Calculated properties

We ran r²SCAN+rVV10 with HSE06 band edges on a silicon-for-vanadium substitution (Si_{V}) in beta-V2O5 in P21/m, No. 11 (atomic position 2e: 0.2, 0.25, 0.4) and found that its zero-phonon line for electron capture in charge state 0 is 1.90 eV, its Franck-Condon shift d_FC for capture of an electron by a center of charge 0 is 1.03 eV, its mean energy of the phonons coupled to electron capture by a center of charge 0 is 66 meV, its Huang–Rhys factor S (lower bound, electron capture, q = 0) is 15.7, its classical activation energy for non-radiative electron capture by a centre of charge 0 is 0.18 eV and its emission peak energy for radiative electron capture in charge state 0 is 0.87 eV.
We ran DD-RSH-CAM on a bismuth-for-sulfur substitution (Bi_{S}) in molybdenite (MoS2) in P63/mmc, No. 194 and found that its zero-phonon line for electron capture in charge state 0 is 1.21 eV, its Franck-Condon shift d_FC for capture of an electron by a center of charge 0 is 0.08 eV, its emission peak energy for radiative electron capture in charge state 0 is 1.13 eV and its emission bandwidth at 300 K for electron capture by a center of charge 0 is 0.15 eV.
We ran r²SCAN with HSE06 band edges on P on Si's site in Cu2ZnSiTe2S2 in C2 and found that its ZPL energy for hole capture by the 0 charge state is 0.89 eV, its structural relaxation energy after a defect of charge 0 captures a hole is 0.30 eV, its average phonon energy for hole capture in charge state 0 is 18 meV, its lower-bound Huang-Rhys factor for capture of a hole by the defect with charge 0 is 16.3, its classical barrier height E_b for nonradiative h⁺ capture at q = 0 is 0.30 eV and its PL peak position for radiative hole capture by the 0 charge state is 0.59 eV.
We ran r²SCAN+rVV10 with HSE06 band edges on an arsenic-for-sulfur substitution (As_{S}) in TiS3 in P21/m, No. 11 (atomic position 2e: 0.03, 0.25, 0.82) (remark: further charges may be stable) and found that its ZPL energy for hole capture by the -1 charge state is 0.61 eV, its structural relaxation energy after a defect of charge -1 captures a hole is 0.20 eV, its average phonon energy for hole capture in charge state -1 is 31 meV, its lower-bound Huang-Rhys factor for capture of a hole by the defect with charge -1 is 6.3, its classical barrier height E_b for nonradiative h⁺ capture at q = -1 is 0.21 eV and its PL peak position for radiative hole capture by the -1 charge state is 0.41 eV.
We ran r²SCAN with HSE06 band edges on antisite platinum on the lithium sublattice (Pt_{Li}) in Li2PtI6O18 in P3, No. 143 (Wyckoff site 1b, x = 1/3, y = 2/3, z = 0.45) (remark: further charges may be stable) and found that its zero-phonon line for electron capture in charge state +2 is 1.98 eV.
We ran r²SCAN with HSE06 band edges on P on Al's site in GaAlP2 in I-42d and found that its zero-phonon line for electron capture in charge state +2 is 1.18 eV, its Franck-Condon shift d_FC for capture of an electron by a center of charge +2 is 0.25 eV, its mean energy of the phonons coupled to electron capture by a center of charge +2 is 34 meV, its Huang–Rhys factor S (lower bound, electron capture, q = +2) is 7.3, its classical activation energy for non-radiative electron capture by a centre of charge +2 is 0.90 eV and its emission peak energy for radiative electron capture in charge state +2 is 0.94 eV.
We ran r²SCAN with HSE06 band edges on a tungsten-for-antimony substitution (W_{Sb}) in Li3SbO4 in P2/c, No. 13 and found that its ZPL energy for hole capture by the 0 charge state is 3.94 eV, its structural relaxation energy after a defect of charge 0 captures a hole is 1.17 eV, its average phonon energy for hole capture in charge state 0 is 76 meV, its lower-bound Huang-Rhys factor for capture of a hole by the defect with charge 0 is 15.3, its classical barrier height E_b for nonradiative h⁺ capture at q = 0 is 1.64 eV and its PL peak position for radiative hole capture by the 0 charge state is 2.77 eV.
We ran r²SCAN with HSE06 band edges on O vacancy in Ba4Nb2O9 in P63/m (site 12i at 0.11 0.36 0.61) (remark: further charges may be stable) and found that its ZPL energy for hole capture by the 0 charge state is 3.59 eV, its structural relaxation energy after a defect of charge 0 captures a hole is 0.91 eV, its average phonon energy for hole capture in charge state 0 is 50 meV, its lower-bound Huang-Rhys factor for capture of a hole by the defect with charge 0 is 18.3, its classical barrier height E_b for nonradiative h⁺ capture at q = 0 is 1.98 eV and its PL peak position for radiative hole capture by the 0 charge state is 2.68 eV.
We ran r²SCAN with HSE06 band edges on an oxygen vacancy defect (Vac_{O}) in MgNa4TeO6 in C2, No. 5 (direct coordinates 0.23 0.48 0.3, Wyckoff symbol 4c) (remark: further charges may be stable) and found that its ZPL energy for hole capture by the 0 charge state is 2.47 eV and its average phonon energy for hole capture in charge state 0 is 51 meV.
When antisite oxygen on the bromine sublattice (O_{Br}) in Pb2BO3Br in P321, No. 150 is calculated with r²SCAN with HSE06 band edges, the zero-phonon line for electron capture in charge state 0 is 2.98 eV, the Franck-Condon shift d_FC for capture of an electron by a center of charge 0 is 0.96 eV, the emission peak energy for radiative electron capture in charge state 0 is 2.02 eV and the emission bandwidth at 300 K for electron capture by a center of charge 0 is 0.57 eV.
When antisite gallium on the scandium sublattice (Ga_{Sc}) in ordered Sc0.25Ga0.75N in Cm, No. 8 is calculated with DD-RSH-CAM, the zero-phonon line for electron capture in charge state +1 is 3.45 eV, the Franck-Condon shift d_FC for capture of an electron by a center of charge +1 is 0.74 eV, the mean energy of the phonons coupled to electron capture by a center of charge +1 is 63 meV, the Huang–Rhys factor S (lower bound, electron capture, q = +1) is 11.7, the classical activation energy for non-radiative electron capture by a centre of charge +1 is 2.50 eV and the emission peak energy for radiative electron capture in charge state +1 is 2.71 eV.
We ran DFT-HSE06 on an aluminum-for-germanium substitution (Al_{Ge}) in quartz-type GeO2 and found that its zero-phonon line for electron capture in charge state 0 is 4.04 eV, its Franck-Condon shift d_FC for capture of an electron by a center of charge 0 is 1.29 eV, its mean energy of the phonons coupled to electron capture by a center of charge 0 is 69 meV, its Huang–Rhys factor S (lower bound, electron capture, q = 0) is 18.6, its classical activation energy for non-radiative electron capture by a centre of charge 0 is 1.45 eV and its emission peak energy for radiative electron capture in charge state 0 is 2.74 eV.
We ran r²SCAN+rVV10 with HSE06 band edges on a nitrogen-for-sulfur substitution (N_{S}) in InBiS3 in Pnma, No. 62 (direct coordinates 0.31 0.25 0.71, Wyckoff symbol 4c) and found that its zero-phonon line for electron capture in charge state 0 is 1.39 eV, its Franck-Condon shift d_FC for capture of an electron by a center of charge 0 is 0.60 eV, its mean energy of the phonons coupled to electron capture by a center of charge 0 is 22 meV, its Huang–Rhys factor S (lower bound, electron capture, q = 0) is 26.6, its classical activation energy for non-radiative electron capture by a centre of charge 0 is 0.26 eV and its emission peak energy for radiative electron capture in charge state 0 is 0.79 eV.
When a carbon-for-oxygen substitution (C_{O}) in KTP-type KGeO5P (Wyckoff position 4a (0.11, 0.81, 0.53)) is calculated with r²SCAN with HSE06 band edges, the zero-phonon line for electron capture in charge state +2 is 3.63 eV, the Franck-Condon shift d_FC for capture of an electron by a center of charge +2 is 1.55 eV, the mean energy of the phonons coupled to electron capture by a center of charge +2 is 116 meV, the Huang–Rhys factor S (lower bound, electron capture, q = +2) is 13.4, the classical activation energy for non-radiative electron capture by a centre of charge +2 is 0.70 eV and the emission peak energy for radiative electron capture in charge state +2 is 2.08 eV.
We ran DFT-HSE06 on a molybdenum-for-tantalum substitution (Mo_{Ta}) in B-Ta2O5 and found that its ZPL energy for hole capture by the 0 charge state is 2.84 eV, its structural relaxation energy after a defect of charge 0 captures a hole is 1.04 eV, its average phonon energy for hole capture in charge state 0 is 84 meV, its lower-bound Huang-Rhys factor for capture of a hole by the defect with charge 0 is 12.3, its classical barrier height E_b for nonradiative h⁺ capture at q = 0 is 0.79 eV and its PL peak position for radiative hole capture by the 0 charge state is 1.81 eV.
We ran r²SCAN with HSE06 band edges on Ho on Ag's site in Ag3Cu3P2S8 in P1 (site 1a at 0.48 0.3 0.49) and found that its zero-phonon line for electron capture in charge state +2 is 1.19 eV, its Franck-Condon shift d_FC for capture of an electron by a center of charge +2 is 0.34 eV, its mean energy of the phonons coupled to electron capture by a center of charge +2 is 21 meV, its Huang–Rhys factor S (lower bound, electron capture, q = +2) is 16.3, its classical activation energy for non-radiative electron capture by a centre of charge +2 is 0.53 eV and its emission peak energy for radiative electron capture in charge state +2 is 0.85 eV.
When a germanium-for-arsenic substitution (Ge_{As}) in zinc-blende AlAs is calculated with DFT-HSE06, the zero-phonon line for electron capture in charge state 0 is 1.58 eV, the Franck-Condon shift d_FC for capture of an electron by a center of charge 0 is 0.33 eV, the mean energy of the phonons coupled to electron capture by a center of charge 0 is 40 meV, the Huang–Rhys factor S (lower bound, electron capture, q = 0) is 8.5, the classical activation energy for non-radiative electron capture by a centre of charge 0 is 1.15 eV and the emission peak energy for radiative electron capture in charge state 0 is 1.24 eV.
When interstitial Co in Pb2ZrTiO6 in R3m is calculated with DFT-HSE06 (remark: further charges may be stable), the ZPL energy for hole capture by the +1 charge state is 2.47 eV, the structural relaxation energy after a defect of charge +1 captures a hole is 1.40 eV, the average phonon energy for hole capture in charge state +1 is 52 meV, the classical barrier height E_b for nonradiative h⁺ capture at q = +1 is 0.20 eV, the PL peak position for radiative hole capture by the +1 charge state is 1.07 eV and the full width at half maximum of the emission band at 300 K for hole capture at charge +1 is 0.73 eV.
When a fluorine-for-oxygen substitution (F_{O}) in corundum-type Ta2Mg4O9 (crystallographic site 6f, (x, y, z) = (0.29, 0, 0.25)) is calculated with DFT-HSE06, the ZPL energy for hole capture by the 0 charge state is 5.35 eV, the structural relaxation energy after a defect of charge 0 captures a hole is 1.41 eV, the average phonon energy for hole capture in charge state 0 is 70 meV, the lower-bound Huang-Rhys factor for capture of a hole by the defect with charge 0 is 20.1, the classical barrier height E_b for nonradiative h⁺ capture at q = 0 is 2.75 eV and the PL peak position for radiative hole capture by the 0 charge state is 3.94 eV.
We ran r²SCAN+rVV10 with HSE06 band edges on a hydrogen interstitial defect (H_{i}) in zinc-blende MgSe and found that its zero-phonon line for electron capture in charge state 0 is 2.10 eV, its mean energy of the phonons coupled to electron capture by a center of charge 0 is 25 meV and its classical activation energy for non-radiative electron capture by a centre of charge 0 is 0.26 eV.
When an aluminum-for-magnesium substitution (Al_{Mg}) in MgCa5Te6 in C2/m, No. 12 is calculated with r²SCAN+rVV10 with HSE06 band edges, the ZPL energy for hole capture by the 0 charge state is 1.29 eV, the structural relaxation energy after a defect of charge 0 captures a hole is 0.33 eV, the average phonon energy for hole capture in charge state 0 is 16 meV, the lower-bound Huang-Rhys factor for capture of a hole by the defect with charge 0 is 20.5, the classical barrier height E_b for nonradiative h⁺ capture at q = 0 is 0.70 eV and the PL peak position for radiative hole capture by the 0 charge state is 0.96 eV.
When a hydrogen interstitial defect (H_{i}) in α-PtO2 in P63mc, No. 186 is calculated with r²SCAN+rVV10 with HSE06 band edges, the ZPL energy for hole capture by the 0 charge state is 2.09 eV, the structural relaxation energy after a defect of charge 0 captures a hole is 0.67 eV, the average phonon energy for hole capture in charge state 0 is 51 meV, the lower-bound Huang-Rhys factor for capture of a hole by the defect with charge 0 is 13.2, the classical barrier height E_b for nonradiative h⁺ capture at q = 0 is 0.75 eV and the PL peak position for radiative hole capture by the 0 charge state is 1.42 eV.
When N on O's site in BaAl4O7 in Pmn21 (site 4b at 0.22 0.86 0.33) is calculated with r²SCAN with HSE06 band edges, the zero-phonon line for electron capture in charge state 0 is 3.57 eV, the Franck-Condon shift d_FC for capture of an electron by a center of charge 0 is 1.56 eV, the mean energy of the phonons coupled to electron capture by a center of charge 0 is 70 meV, the Huang–Rhys factor S (lower bound, electron capture, q = 0) is 22.2 and the emission peak energy for radiative electron capture in charge state 0 is 2.01 eV.
When Zr on Te's site in CaZr2TeO8 in Cmmm is calculated with r²SCAN with HSE06 band edges (remark: further charges may be stable), the zero-phonon line for electron capture in charge state -1 is 2.82 eV, the Franck-Condon shift d_FC for capture of an electron by a center of charge -1 is 1.42 eV, the mean energy of the phonons coupled to electron capture by a center of charge -1 is 48 meV, the Huang–Rhys factor S (lower bound, electron capture, q = -1) is 29.3, the classical activation energy for non-radiative electron capture by a centre of charge -1 is 0.35 eV and the emission peak energy for radiative electron capture in charge state -1 is 1.40 eV.